formula & symmetry & method & result \\
\hline
triclinic Cu₄CdZnGe₂O₈ & P1 & r²SCAN & volume of the unit cell (16 atoms) 193.3 Å³ \\
cubic In₄Sb₃N & P4̄3m & GGA-PBEsol & volume of the unit cell (8 atoms) 230.0 Å³; volume per atom 28.74 Å³ \\
MgTaO2 & C2/m & r²SCAN & volume of the unit cell 79.79 Å³; number of atoms in the cell 8 \\
orthorhombic CdPbSTe & Pmm2 & MS0 & volume of the unit cell (4 atoms) 119.2 Å³; volume per atom 29.80 Å³ \\